Computed values

We ran r2SCAN+rVV10 and r2SCAN on rhombohedral bismuth indium selenide (BiInSe3) (space group R3m, rhombohedral) and found that its hole Fröhlich coupling constant is 1.29, its h⁺ polaron binding energy is 25 meV and its effective LO phonon energy ħω_LO is 19 meV.
When monoclinic magnesium beryllium selenide (MgBeSe2) (space group Cm, monoclinic) is calculated with r²SCAN, the hole Fröhlich coupling constant is 1.13, the h⁺ polaron binding energy is 59 meV and the effective LO phonon energy ħω_LO is 51 meV.